DFT results

r2SCAN gives YIn2AlN4 in Pmm2 a unit-cell volume of 97.68 Å³ and a number of formula units Z of 1.